Simulation summary

formula & symmetry & functional & result \\
\hline
InGeSe & R$\bar{3}$m & r2SCAN+rVV10 & crystal density 5.41 g/cm^3; formation energy with respect to competing phases 6 meV per atom; cohesive energy of the solid 3.57 eV/atom \\
I4/mmm SrO2(001) on I-42m Cu2CdSiTe4(110) & - & r2SCAN+rVV10 with HSE06 band edges & band offset VBM(film) − VBM(substrate) -1.90 eV; band offset CBM(film) − CBM(substrate) 1.66 eV \\